Computed values

## MnVTe4 (space group P2/m)
r2SCAN+rVV10 results
net magnetic moment of the monolayer: 4.47 μB per formula unit
layer height h from lowest to highest nucleus: 3.29 Å
interlayer spacing in the crystal: 6.51 Å
shortest interlayer contact: 3.92 Å